Simulation summary

FeNi4 in Immm, No. 71 | HSE | ΔH_f: -0.1 eV/atom
CsBa2SnS4Cl in I4/mcm, at 300 K | r2SCAN+rVV10 | phonon frequency below which 50% of the heat is carried: 35 1/cm | phonon frequency below which 90% of the heat is carried: 97 1/cm
Al2GaTe3 in Cmc21, No. 36 | r2SCAN+D4 | compression modulus: 20 GPa
O3Rb3Tl in P21/c, No. 14 | r²SCAN | stiffness coefficient c11: 48.5 GPa | stiffness coefficient c12: 27.1 GPa | stiffness coefficient c13: 31.8 GPa | stiffness coefficient c22: 47.0 GPa | stiffness coefficient c23: 21.0 GPa | stiffness coefficient c33: 50.5 GPa
Bi2Ni4Sb2Ti3 in I-42m, No. 121 | HSE06+SOC | Seebeck coefficient S of the undoped material at 600 K: -10 μV/K | Seebeck coefficient S of the undoped material at 900 K: -50 μV/K
SnZr2 in P63/mmc, No. 194 | r2SCAN+SOC | ΔH_f: -0.5 eV/atom
GaMn2Ti in Fm-3m, No. 225 | SevenNet-0 (machine-learned potential) | V/N: 13 A^3/atom
non-crystalline 38.3Y2O3–43.8HfO2–18Ta2O5 (mol%) | r2SCAN+rVV10 (remark: a learned potential made the glass) | Born effective charge averaged over Hf atoms: 4.89 e | Born effective charge averaged over O atoms: -2.43 e | Born effective charge averaged over Ta atoms: 5.56 e | Born effective charge averaged over Y atoms: 3.91 e
In8IrLa2 in P4/mmm, No. 123, [110] axis strained uniaxially by -1% | PET-MAD-S 1.6 (machine-learned potential) | strain energy: 0.721 meV atom⁻¹ | uniaxial stress (tension positive): -0.909 GPa
In2O9Sc4 in P-3c1, No. 165, native O interstitial | r2SCAN with HSE06 band edges | N_unpaired (q = +2): 2 | N_unpaired (q = +1): 1 | N_unpaired (q = 0): 0.00 | N_unpaired (q = -2): 0.00
C8H6Br2Cl2CuN4 (100) in P21/c, No. 14, Br termination above Cl, from the bulk band edges | HSE | conduction band minimum below the vacuum level: 4.5 eV
CsSe3TbZn in Cmcm, No. 63, Zr atom occupying a Tb lattice site | HSE (remark: 4f levels left out) | charge-state transition level (+/0) referenced to the VBM: 2.04 eV | donor ionization energy (+/0): 0.95 eV | acceptor ionization energy (0/-): 2.94 eV | charge-state transition level (0/-) under the CBM: 0.04 eV